DFT results

- CaH12O6Cl2 (P321), neutral v_Cl, simulation box of 42 atoms: WC theoretical largest spacing between adjacent energy levels near the Fermi level 3.628 eV, theoretical highest occupied to lowest unoccupied eigenvalue gap 0.000 eV